First-principles data

stannic bromide (SnBr4) (No. 14) by rev-vdW-DF2 -> unit cell volume 718.8 Å³, number of formula units Z 4
Pb3Si5 (No. 8) by PET-MAD-S 1.6 (machine-learned potential) -> cell volume 413.8 Å³, number of formula units Z 2
ThPTe (No. 129) by r2SCAN+SOC -> conventional cell volume 159.7 Å³, number of atoms in the cell 6
HfRaN2 (No. 61) by DFT-r2SCAN -> unit cell volume 1283 Å³, number of atoms in the cell 64
USr2CsO5 (No. 71) by r2SCAN+U -> cell volume 332.8 Å³, number of atoms in the cell 18
Pb4STe3 (No. 12) by MACE-MPA-0 (machine-learned potential) -> cell volume V 532.2 Å³, number of formula units Z 2
Al5RuHf (No. 123) by DFT-r2SCAN -> volume of the conventional unit cell 116.9 Å³, number of atoms in the cell 7
Mg2C (Fm-3m) by SG4 -> cell volume (12 atoms) 159.1 Å³
LuAgTe2 (No. 164) by SCAN+rVV10 -> unit-cell volume (4 atoms) 108.4 Å³, volume per atom 27.09 Å³
MnYSi (No. 129) by SCAN -> cell volume V 114.6 Å³, number of formula units Z 2
TiZrHfO6 (No. 156) by SevenNet-0 (machine-learned potential) -> cell volume (Z = 1) 95.20 Å³
Al8P4As3Sb (No. 156) by SevenNet-0 (machine-learned potential) -> unit cell volume 364.2 Å³, number of formula units Z 1
Ti6BiS8 (No. 174) by DFT-r2SCAN -> cell volume (15 atoms) 268.4 Å³
NaCl-type magnesium selenide by r2SCAN+rVV10 -> unit cell volume (8 atoms) 162.3 Å³
Ca3WO6 (P21/c) by HSEsol -> unit-cell volume 250.6 Å³, number of atoms in the cell 20, volume per atom 12.53 Å³
Ga5CuCa6 (No. 65) by DFT-r2SCAN -> cell volume V 574.1 Å³, number of atoms in the cell 24